Computed values

Q: What does a dielectric-dependent hybrid+SOC give for a LaLuO3/LaScO3 heterostructure (substrate: Sr0.5Pb0.5ZrO3(001))?
A: The valence band offset (LaLuO3 relative to LaScO3) is 0.291 eV, the computed band gap of LaLuO3 is 6.608 eV and the computed band gap of LaScO3 is 6.066 eV.

Task: estimate the a dielectric-dependent hybrid+SOC result for a PbSnO3/BaHf0.5Zr0.5O3 heterostructure (substrate: BaHf0.5Zr0.5O3(001)).
Answer: valence band offset (PbSnO3 relative to BaHf0.5Zr0.5O3) 0.710 eV, computed band gap of PbSnO3 2.809 eV and computed band gap of BaHf0.5Zr0.5O3 5.394 eV